Simulation summary

Within DFT (PBEsol), cubic titanium niobium carbide (TiNb3C4) [Pm-3m, cubic] (remark: doubtful) is found to have a ΔH_mix relative to TiC (Fm-3m) and NbC (Fm-3m) of -29.30 meV/atom.